crystal  space group  case  theory  remark  result  experiment
SrGa2S4  Fddd  -  LAK  -  ΔEf -1.42 eV/atom  -
Mg3Nb2O8  #64  -  r2SCAN meta-GGA  -  wavenumber of the highest-lying longitudinal polar phonon 891 cm^-1  -
F6HgLiRb  #149  -  r2SCAN meta-GGA  -  me* (∥ ab) 6.8 m₀; effective mass of electrons along the crystallographic c axis 42 m₀  -
Cr4F11O  #1  -  HSE06 hybrid DFT  -  theoretical minimum direct energy gap 2.75 eV  -
GeOSr3  #74  -  HSE06 hybrid DFT  -  electronic part of the relative permittivity (εel) 11.5; refractive index n 3.39; birefringence magnitude 0.097; optical reflectivity at photon energies below Eg 0.297; optical polarizability 23.6 Å³ per formula unit  -
CaHfSe3  #194  -  r2SCAN+rVV10  -  σ_abs/V for a small spherical nanoparticle in water at λ = 400–700 nm 8.5 μm²/μm³; σ_abs/V for a small spherical nanoparticle in water at λ = 700–1350 nm 4.7 μm²/μm³  -
Sc2ZnAl  P4/mmm  +2% biaxial strain in the (110) plane  DFT (PBEsol)  -  lowest optical phonon frequency at Γ (imaginary shown as negative) 147.0 cm^-1  -
Hg4Mg2MnTe8Zn  #121  -  r2SCAN+rVV10  doubtful: it includes the strain energy of another functional's geometry  ΔH_mix relative to MgHg2ZnTe4 (P-4m2) and MgHg2MnTe4 (P-4m2) -1.688 meV/atom  -
Er2PtS  #63  -  HSE06 hybrid DFT  4f levels left out  theoretical energy gap 0.00 eV  -
C3MoTi2(102) slab  #62  -  r2SCAN meta-GGA  -  E_surf 1.83 J m⁻²  -
W(S0.25Se0.75)2  #194  random-alloy phase  HSE06 hybrid DFT  -  theoretical SOC-corrected band gap 1.45 eV; theoretical minimum direct energy gap 2.00 eV; theoretical Eg bowing factor 0.01 eV  -
4Hc-tantalum diselenide  -  -  r2SCAN+rVV10  -  d(log moment)/d(log volume) 0.66; bulk modulus B 35.5 GPa  TaSe2 (phase not stated): bulk modulus = 44 GPa